DFT results

1. CsCuMn2I8 [P-3]: r2SCAN+U+rVV10 ρ × λ (worst axis) 152 ×10⁻¹⁶ Ω m², current spin polarisation P 100 %
2. tetragonal BaFe<sub>2</sub>C<sub>2</sub> [I4/mmm]: DFT-r2SCAN ρ × λ (worst axis) 41.4 ×10⁻¹⁶ Ω m²
3. monoclinic NiSiSb [P2<sub>1</sub>/c]: DFT-r2SCAN ρ × λ (worst axis) 84.5 ×10⁻¹⁶ Ω m²
4. Ba6Pd2N [P21/c]: DFT-r2SCAN ρ × λ (worst axis) 61.9 ×10⁻¹⁶ Ω m²
5. tetragonal HfPd<sub>4</sub>Zn<sub>2</sub>Sn [P4/mmm]: DFT-r2SCAN ρ × λ (worst axis) 14.5 ×10⁻¹⁶ Ω m²
6. tetragonal CaLa<sub>2</sub>In [P4/mmm]: DFT-r2SCAN ρ × λ (worst axis) 50.4 ×10⁻¹⁶ Ω m²
7. NbMoPt6 [Pmm2]: DFT-r2SCAN ρ × λ (worst axis) 49.4 ×10⁻¹⁶ Ω m²
8. monoclinic La<sub>6</sub>IrPt<sub>3</sub> [P2<sub>1</sub>/c]: DFT-r2SCAN ρ × λ (worst axis) 39.2 ×10⁻¹⁶ Ω m²
9. tetragonal HfZrPt [P4/mmm]: DFT-r2SCAN ρ × λ (worst axis) 16.0 ×10⁻¹⁶ Ω m²
10. tetragonal Mg<sub>4</sub>PdCu<sub>3</sub> [P4/mmm]: DFT-r2SCAN ρ × λ (worst axis) 9.87 ×10⁻¹⁶ Ω m²
11. orthorhombic La<sub>2</sub>Pd<sub>3</sub>As [Fmmm]: DFT-r2SCAN ρ × λ (worst axis) 115 ×10⁻¹⁶ Ω m²
12. orthorhombic V<sub>4</sub>C<sub>2</sub>P [Cmcm]: DFT-r2SCAN ρ × λ (worst axis) 18.8 ×10⁻¹⁶ Ω m²